DFT results

According to DFT-PBEsol, the (11-20) surface plane of Ge3SeTe2 [P3m1] (4.1 Å thin film) has a surface electron affinity of 4.07 eV.
At the SCAN level, the (110) surface plane of SrHN [Cmcm] (12.0 Å thin film) shows a surface electron affinity of 1.49 eV.
At the DFT-r2SCAN level, the (120) surface plane of wurtzite-stannite Cu2MnGeS4 (CuS termination above MnS and S, from the bulk band edges) shows a surface electron affinity of 3.98 eV.
According to DFT-HSE06, the (001) surface of Sr2TaMoO6 [I4/m] (ending in Sr2O2 over TaMoO4, from the bulk band edges) has a surface electron affinity of 0.28 eV.
At the DFT-HSE06 level, the (100) surface of Mg3Hf2TiN6 [C2/m] (19.8 Å film) shows a surface electron affinity of 2.48 eV.
At the DFT-r2SCAN level, the (100) surface of Ba4InNbO8 [Cmmm] (ending in 2 O over Ba4InNbO4, from the bulk band edges) shows a surface electron affinity of 1.70 eV.
According to r2SCAN+SOC, the (110) surface plane of In2HfCl2Br4 [C2/m] (11.7 Å thin film) has a surface electron affinity of 3.67 eV.
At the DFT-r2SCAN level, the (210) surface plane of cubic antiperovskite Ca3AsN (a half layer of CaAs termination above Ca2N, from the bulk band edges) shows a surface electron affinity of 1.73 eV.